## PtSn2 (P21/c)
r2SCAN meta-GGA results
enthalpy of formation: -0.42 eV/atom

## Ca<sub>3</sub>Co<sub>2</sub>Cu<sub>2</sub>As<sub>4</sub> (P-3m1, #164)
r2SCAN meta-GGA results
V<sub>zz</sub> at the Co nucleus: -0.86 ×10²¹ V/m²
cobalt electric field gradient (EFG) asymmetry parameter: 0.33
absolute value of eQV_zz/h at the cobalt nucleus: 8.75 MHz
maximum cobalt nuclear quadrupole resonance (NQR) frequency: 1.85 MHz
V<sub>zz</sub> at the Cu nucleus: 8.60 ×10²¹ V/m²
copper electric field gradient (EFG) asymmetry parameter: 0.00

## Sr<sub>3</sub>Hg<sub>2</sub> (P4/mbm, #127)
r2SCAN meta-GGA results
G: 8.0 GPa
elastic modulus (E): 21.7 GPa
Poisson's ratio (μ): 0.36
density: 6.06 g/cm³
bulk modulus: 25.5 GPa
Ranganathan–Ostoja-Starzewski anisotropy index: 1.3

## Mg<sub>6</sub>In<sub>2</sub>Al (P-62m, #189)
r2SCAN meta-GGA results
width of the hyperbolic region: 0.00 eV
mean imaginary part of the interband dielectric function from 800 to 2500 nm: 53

## beta-SiB<sub>3</sub>, n-type carriers
HSE06 with spin–orbit coupling results
largest ratio of power factor to scattering time at 300 K: 8.2 ×10¹⁰ W/(m K² s)
largest ratio of power factor to scattering time at 600 K: 20 ×10¹⁰ W/(m K² s)
largest ratio of power factor to scattering time at 900 K: 31 ×10¹⁰ W/(m K² s)

## LaRuZn<sub>11</sub> (C2/m, #12)
r2SCAN meta-GGA results
G: 46.6 GPa
elastic modulus (E): 120 GPa
Poisson's ratio (μ): 0.29
density: 7.76 g/cm³
bulk modulus: 96.0 GPa
Ranganathan–Ostoja-Starzewski anisotropy index: 0.50

## CsReOF<sub>6</sub> (P2<sub>1</sub>/c, #14)
r2SCAN meta-GGA results
ratio of bulk modulus to shear modulus: 2.12
longitudinal elastic wave velocity (v<sub>l</sub>): 2.24 km s⁻¹
v<sub>t</sub>: 1.21 km s⁻¹
Debye sound velocity v<sub>D</sub>: 1.35 km s⁻¹
Debye temperature: 156 K
amorphous limit of the lattice thermal conductivity: 0.39 W/(m·K)

## BaAg<sub>2</sub>GeSe<sub>4</sub> (I222, #23)
r²SCAN+rVV10 results
pressure coefficient of the band gap dE_g/dP: -61.4 meV/GPa
calculated dE_g/d ln V: 2.29 eV
calculated direct band gap deformation potential ∂E<sub>g</sub>,dir/∂ln V: 2.29 eV
bulk modulus: 37.4 GPa